r²SCAN predicts that C3 Nb2 O1 Zr2 (space group R-3m) has a conventional cell volume (hexagonal axes) of 286.1 Å³ and a number of formula units Z of 3.

r2SCAN+rVV10 gives Pb3 S4 Sn1 (space group Amm2) a conventional cell volume (Z = 2) of 404.7 Å³.

r2SCAN+rVV10 predicts that S2 Tl1 Y1 (space group R-3m) has a conventional cell volume (hexagonal axes, 12 atoms) of 309.1 Å³ and a volume per atom of 25.76 Å³.

CHGNet 0.3.0 (machine-learned potential) predicts that hexagonal WC (space group P-6m2) has a conventional cell volume (Z = 1) of 21.23 Å³.

PBEsol gives Li1 Ni1 P1 (space group P4/nmm) a conventional cell volume of 77.95 Å³ and a number of formula units Z of 2.

PBE gives Hg2 Mg1 N2 (space group P-3m1) a conventional cell volume of 73.44 Å³ and a number of atoms in the cell of 5.

r2SCAN+rVV10 predicts that Al3N2As (space group R32) has a conventional cell volume (hexagonal axes) of 720.7 Å³ and a number of formula units Z of 6.

PBE+U gives Sr2Ca2Ni3F14 (space group P-62m) a conventional cell volume of 276.2 Å³ and a number of atoms in the cell of 21.

r²SCAN predicts that Fe3 Lu1 (space group R-3m) has a conventional cell volume (hexagonal axes) of 541.4 Å³ and a number of formula units Z of 9.

SevenNet-l3i5 (machine-learned potential) predicts that C1 Ge1 Si3 (space group Cm) (remark: doubtful: it relaxed to a cell whose proportions differ from the given one's by over 8%) has a conventional cell volume of 333.9 Å³ and a number of atoms in the cell of 20.

Stillinger-Weber (force field) predicts that Hg1 S3 Se1 Zn3 (space group Pm) has a conventional cell volume of 175.0 Å³ and a number of atoms in the cell of 8.

LDA gives N8 Ti2 W5 (space group Cmmm) a conventional cell volume of 339.3 Å³ and a number of atoms in the cell of 30.

HSEsol predicts that Al1 Nb1 W1 (space group Imma) has a conventional cell volume (Z = 4) of 193.7 Å³.

HSE06 gives strontium hexafluorotitanate (space group Fm-3m) a conventional cell volume of 630.6 Å³ and a number of atoms in the cell of 32.

r²SCAN predicts that Al1 C16 Nb15 (space group Im-3m) has a conventional cell volume of 714.2 Å³, a number of formula units Z of 2 and a volume per atom of 11.16 Å³.

r²SCAN gives Al1 In3 O6 (space group R3) a conventional cell volume (hexagonal axes) of 345.8 Å³, a number of formula units Z of 3 and a volume per atom of 11.53 Å³.

r²SCAN gives Ir1 Pd2 Pt9 (space group P4/mmm) a conventional cell volume (Z = 1) of 181.3 Å³.

PET-OMat-S (machine-learned potential) predicts that Al1 In4 P5 (space group R3m) has a conventional cell volume (hexagonal axes) of 757.1 Å³ and a number of atoms in the cell of 30.

r²SCAN gives Au1 La1 Sr1 (space group Cmcm) a conventional cell volume of 383.3 Å³, a number of formula units Z of 4 and a volume per atom of 31.94 Å³.

r²SCAN gives Dy1 Mn4 O8 (space group Cm) a conventional cell volume (26 atoms) of 292.5 Å³.

vdW-DF3-opt2 gives CuTeSe (space group P3m1) a conventional cell volume (Z = 1) of 62.43 Å³.

MACE-MPA-0 (machine-learned potential) gives Br6 Rb1 Sn1 Y1 (space group P312) a conventional cell volume (9 atoms) of 388.8 Å³.

PBEsol predicts that Co3 Cr2 Mo1 Pt3 Ta3 (space group P-1) has a conventional cell volume of 164.0 Å³ and a number of atoms in the cell of 12.

r²SCAN gives half-Heusler HfIrBi (space group F-43m) a conventional cell volume of 264.3 Å³ and a number of formula units Z of 4.